Computed values

r2SCAN run on ZnMnS2 (P3m1) finished: vibrational free energy at 50 K = 38 meV per atom, vibrational free energy at 100 K = 35 meV per atom, vibrational free energy at 200 K = 18 meV per atom, vibrational free energy at 600 K = -132 meV per atom, vibrational free energy at 1000 K = -354 meV per atom
r2SCAN run on CuAu-ordered Ga₀.₅Al₀.₅N finished: Ga-projected mean phonon frequency = 244 cm^-1, Al-projected mean phonon frequency = 436 cm^-1, N-projected mean phonon frequency = 613 cm^-1
r²SCAN with HSE06 band edges run on nordenskiöldine (CaSn(BO₃)₂), tin-site antimony, growth conditions giving the lowest defect formation energy finished: ΔEf(q = +1) with the Fermi energy at the VBM = -3.07 eV, ΔEf(q = -1) with the Fermi energy at the VBM = 5.03 eV
rev-vdW-DF2 run on ordered Nb₂CSe₀.₅S₀.₅Te (Cm) (remark: doubtful: it includes the strain energy of another functional's geometry) finished: mixing enthalpy with respect to P3m1 Nb₂CSTe and P3m1 Nb₂CSeTe = 0.778 meV per atom
r²SCAN+rVV10 run on Sb₂OS₂ (C2/m) finished: formation energy = -0.7 eV/atom
r2SCAN run on CsKSb2O4 (C2) finished: principal component of the electric field gradient at the cesium site = 7.77 ×10²¹ V/m², ηQ(Cs) = 0.45, absolute value of eQV_zz/h at the cesium nucleus = 0.645 MHz, highest pure quadrupole resonance frequency of cesium = 0.135 MHz, principal component of the electric field gradient at the potassium site = -3.52 ×10²¹ V/m², ηQ(K) = 0.45
r2SCAN run on ThNiAs₂(112) surface (P4/nmm) finished: specific surface energy = 1.1 J m-2
HSE06 run on Li₂MgVF₆ (R3) finished: theoretical smallest direct band-gap energy Eg,dir = 4.32 eV